Computed values

According to r2SCAN meta-GGA, Mg3Pd4Ga2 (P-3m1) has an energy above the hull (EAH) of 35 meV per atom, a cohesion energy of 3.66 eV atom⁻¹, a total density of states (TDOS) at EF of 0.36 per eV per atom, a band-structure Sommerfeld coefficient γ_band of 7.56 mJ/(mol K²) and a mass density of 7.64 g/cc.
At the r2SCAN meta-GGA level, Ca3InO (Pm-3m) shows an energy above the hull (EAH) of 0.0 meV per atom, a cohesion energy of 3.87 eV atom⁻¹, a total density of states (TDOS) at EF of 0.62 per eV per atom, a band-structure Sommerfeld coefficient γ_band of 7.30 mJ/(mol K²) and a mass density of 3.63 g/cc.
According to r2SCAN meta-GGA, LaY14Mg (Amm2) has an energy above the hull (EAH) of 78 meV per atom, a cohesion energy of 3.90 eV atom⁻¹, a total density of states (TDOS) at EF of 0.96 per eV per atom, a band-structure Sommerfeld coefficient γ_band of 36.3 mJ/(mol K²) and a mass density of 4.41 g/cc.
At the r2SCAN+rVV10 level, Sr₆PtBi₂ (P-62m, #189) shows an energy above the hull (EAH) of 80 meV per atom, a cohesion energy of 3.35 eV atom⁻¹, a total density of states (TDOS) at EF of 0.34 per eV per atom, a band-structure Sommerfeld coefficient γ_band of 7.29 mJ/(mol K²), a mass density of 5.85 g/cc and a formation enthalpy with spin-orbit coupling of -0.783 eV atom⁻¹.
According to r2SCAN meta-GGA, ordered Mn₃Ga₀.₅Al₀.₅ (P4/mmm, #123) has an energy above the hull (EAH) of 40 meV per atom, a cohesion energy of 3.36 eV atom⁻¹, a total density of states (TDOS) at EF of 0.67 per eV per atom, a band-structure Sommerfeld coefficient γ_band of 6.36 mJ/(mol K²) and a mass density of 6.24 g/cc.
According to r2SCAN meta-GGA, HfTi2Ni2Pd2As4 (Pm) has an energy above the hull (EAH) of 16 meV per atom, a cohesion energy of 4.84 eV atom⁻¹, a total density of states (TDOS) at EF of 0.15 per eV per atom, a band-structure Sommerfeld coefficient γ_band of 4.0 mJ/(mol K²), a mass density of 8.52 g/cc and a formation enthalpy with spin-orbit coupling of -0.775 eV atom⁻¹.
According to r2SCAN meta-GGA, Ag₄Au₂In (C2/m, #12) has an energy above the hull (EAH) of 97 meV per atom, a cohesion energy of 2.98 eV atom⁻¹, a total density of states (TDOS) at EF of 0.31 per eV per atom, a band-structure Sommerfeld coefficient γ_band of 5.04 mJ/(mol K²), a mass density of 11.47 g/cc and a formation enthalpy with spin-orbit coupling of -0.018 eV atom⁻¹.
According to r2SCAN meta-GGA, LaHfIr2Al (I-4m2) has an energy above the hull (EAH) of 10 meV per atom, a cohesion energy of 6.57 eV atom⁻¹, a total density of states (TDOS) at EF of 0.65 per eV per atom, a band-structure Sommerfeld coefficient γ_band of 7.60 mJ/(mol K²), a mass density of 11.74 g/cc and a formation enthalpy with spin-orbit coupling of -0.942 eV atom⁻¹.
According to r2SCAN meta-GGA, La3CuAl3Ge2 (P-62m) has an energy above the hull (EAH) of 66 meV per atom, a cohesion energy of 4.46 eV atom⁻¹, a total density of states (TDOS) at EF of 0.48 per eV per atom, a band-structure Sommerfeld coefficient γ_band of 10.08 mJ/(mol K²) and a mass density of 5.75 g/cc.
According to r2SCAN meta-GGA, Pt₉SnSb₂ (P2/m, #10) has an energy above the hull (EAH) of 106 meV per atom, a cohesion energy of 5.16 eV atom⁻¹, a total density of states (TDOS) at EF of 0.47 per eV per atom, a band-structure Sommerfeld coefficient γ_band of 13.3 mJ/(mol K²), a mass density of 17.53 g/cc and a formation enthalpy with spin-orbit coupling of -0.161 eV atom⁻¹.
According to r2SCAN meta-GGA, Sr₂PdPt₃ (R-3m, #166) has an energy above the hull (EAH) of 0.0 meV per atom, a cohesion energy of 5.00 eV atom⁻¹, a total density of states (TDOS) at EF of 0.61 per eV per atom, a band-structure Sommerfeld coefficient γ_band of 8.64 mJ/(mol K²), a mass density of 12 g/cc and a formation enthalpy with spin-orbit coupling of -0.853 eV atom⁻¹.
At the r2SCAN+rVV10 level, Y8C3N (R-3m) shows an energy above the hull (EAH) of 12 meV per atom, a cohesion energy of 5.87 eV atom⁻¹, a total density of states (TDOS) at EF of 0.49 per eV per atom, a band-structure Sommerfeld coefficient γ_band of 13.8 mJ/(mol K²) and a mass density of 4.72 g/cc.
At the r2SCAN meta-GGA level, V₃Co₅ (Cmmm, #65) shows an energy above the hull (EAH) of 70 meV per atom, a cohesion energy of 4.75 eV atom⁻¹, a total density of states (TDOS) at EF of 0.67 per eV per atom, a band-structure Sommerfeld coefficient γ_band of 12.64 mJ/(mol K²) and a mass density of 8.10 g/cc.
According to r2SCAN meta-GGA, YPdPtAg (Pmmm, #47) has an energy above the hull (EAH) of 49 meV per atom, a cohesion energy of 4.97 eV atom⁻¹, a total density of states (TDOS) at EF of 0.18 per eV per atom, a band-structure Sommerfeld coefficient γ_band of 1.68 mJ/(mol K²), a mass density of 11.55 g/cc and a formation enthalpy with spin-orbit coupling of -0.760 eV atom⁻¹.
At the r2SCAN meta-GGA level, Zr₃CoGa₃ (C2/m, #12) shows an energy above the hull (EAH) of 38 meV per atom, a cohesion energy of 4.93 eV atom⁻¹, a total density of states (TDOS) at EF of 0.52 per eV per atom, a band-structure Sommerfeld coefficient γ_band of 8.61 mJ/(mol K²) and a mass density of 7.18 g/cc.
According to r2SCAN+rVV10, Y₈Pt₃PTe₄ (R-3m, #166) has an energy above the hull (EAH) of 84 meV per atom, a cohesion energy of 5.65 eV atom⁻¹, a total density of states (TDOS) at EF of 0.73 per eV per atom, a band-structure Sommerfeld coefficient γ_band of 27.7 mJ/(mol K²), a mass density of 7.17 g/cc and a formation enthalpy with spin-orbit coupling of -1.478 eV atom⁻¹.